Crystal & Space group & Theory & Result \\
\hline
AcPuN3 & C2/m, no. 12 & r2SCAN shifted to the HSE06 gap & n(0) 3.01; electronic part of the relative permittivity (εel) 9.09; optical constant n at 589 nm 3.50; long-wavelength birefringence 0.288; birefringence at a wavelength of 589 nm 0.643; lowest photon energy with direct absorption coefficient α_dir ≥ 1 μm⁻¹ 1.86 eV \\
C9H9NO5S & P-1, no. 2 & r2SCAN+rVV10 shifted to the HSE06 gap & n(0) 1.81; electronic part of the relative permittivity (εel) 3.29; optical constant n at 589 nm 1.88; long-wavelength birefringence 0.449; birefringence at a wavelength of 589 nm 0.533; Abbe no. 15 \\
Mg30TiVO32 & P4/mmm, no. 123 & r2SCAN+U shifted to the HSE06 gap & n(0) 1.75; electronic part of the relative permittivity (εel) 3.05; optical constant n at 589 nm 1.77; long-wavelength birefringence 0.016; birefringence at a wavelength of 589 nm 0.023; lowest photon energy with direct absorption coefficient α_dir ≥ 1 μm⁻¹ 3.73 eV \\
FeBr2Cl & Imm2, no. 44 & r2SCAN+U+rVV10 shifted to the HSE06 gap & n(0) 2.16; electronic part of the relative permittivity (εel) 4.66; optical constant n at 589 nm 2.39; long-wavelength birefringence 0.188; birefringence at a wavelength of 589 nm 0.278; lowest photon energy with direct absorption coefficient α_dir ≥ 1 μm⁻¹ 2.65 eV \\
Ba2CrTaO6 & P63/mmc, no. 194 & r2SCAN+U shifted to the HSE06 gap & n(0) 2.12; electronic part of the relative permittivity (εel) 4.48; optical constant n at 589 nm 2.17; long-wavelength birefringence 0.025; birefringence at a wavelength of 589 nm 0.032; Abbe no. 29 \\
K3BeH5 & I4/mcm, no. 140 & r2SCAN shifted to the HSE06 gap & n(0) 1.61; electronic part of the relative permittivity (εel) 2.60; optical constant n at 589 nm 1.64; long-wavelength birefringence 0.010; birefringence at a wavelength of 589 nm 0.011; Abbe no. 29 \\
Ra2MgP2 & Cmc21, no. 36 & r2SCAN+rVV10 shifted to the HSE06 gap & n(0) 2.79; electronic part of the relative permittivity (εel) 7.79; optical constant n at 589 nm 3.35; long-wavelength birefringence 0.102; birefringence at a wavelength of 589 nm 0.219; lowest photon energy with direct absorption coefficient α_dir ≥ 1 μm⁻¹ 1.70 eV \\
Cs2Mg3H8 & C2/m, no. 12 & r2SCAN shifted to the HSE06 gap & n(0) 1.75; electronic part of the relative permittivity (εel) 3.07; optical constant n at 589 nm 1.80; long-wavelength birefringence 0.024; birefringence at a wavelength of 589 nm 0.029; Abbe no. 22 \\
RbTl2UBr8 & P2/m, no. 10 & r2SCAN+rVV10 shifted to the HSE06 gap & n(0) 2.07; electronic part of the relative permittivity (εel) 4.27; optical constant n at 589 nm 2.08; long-wavelength birefringence 0.139; birefringence at a wavelength of 589 nm 0.180; lowest photon energy with direct absorption coefficient α_dir ≥ 1 μm⁻¹ 1.63 eV \\
Ba3H5I & Cmcm, no. 63 & r2SCAN shifted to the HSE06 gap & n(0) 2.00; electronic part of the relative permittivity (εel) 4.00; optical constant n at 589 nm 2.08; long-wavelength birefringence 0.010; birefringence at a wavelength of 589 nm 0.016; Abbe no. 18 \\
K2SrZrTe4 & P2/m, no. 10 & r2SCAN+rVV10 shifted to the HSE06 gap & n(0) 2.73; electronic part of the relative permittivity (εel) 7.43; optical constant n at 589 nm 3.73; long-wavelength birefringence 0.410; birefringence at a wavelength of 589 nm 0.853; lowest photon energy with direct absorption coefficient α_dir ≥ 1 μm⁻¹ 0.96 eV \\
Tl3PmY2S6 & C2/m, no. 12 & r2SCAN+rVV10 shifted to the HSE06 gap & n(0) 2.58; electronic part of the relative permittivity (εel) 6.65; optical constant n at 589 nm 2.76; long-wavelength birefringence 0.070; birefringence at a wavelength of 589 nm 0.090; lowest photon energy with direct absorption coefficient α_dir ≥ 1 μm⁻¹ 3.14 eV \\
C4HBr2NO2 & P21/c, no. 14 & r2SCAN+rVV10 shifted to the HSE06 gap & n(0) 1.88; electronic part of the relative permittivity (εel) 3.53; optical constant n at 589 nm 1.97; long-wavelength birefringence 0.484; birefringence at a wavelength of 589 nm 0.582; Abbe no. 10 \\
Na5IO4Cl2 & Amm2, no. 38 & r2SCAN shifted to the HSE06 gap & n(0) 1.61; electronic part of the relative permittivity (εel) 2.59; optical constant n at 589 nm 1.64; long-wavelength birefringence 0.126; birefringence at a wavelength of 589 nm 0.141; Abbe no. 32 \\
C9H14BrNO & Cc, no. 9 & r2SCAN+rVV10 shifted to the HSE06 gap & n(0) 1.72; electronic part of the relative permittivity (εel) 2.96; optical constant n at 589 nm 1.75; long-wavelength birefringence 0.134; birefringence at a wavelength of 589 nm 0.158; Abbe no. 34 \\
Rb4NiF6 & R-3c & r2SCAN+U shifted to the HSE06 gap & n(0) 1.47; electronic part of the relative permittivity (εel) 2.17; optical constant n at 589 nm 1.48; long-wavelength birefringence 0.003; birefringence at a wavelength of 589 nm 0.004; Abbe no. 82 \\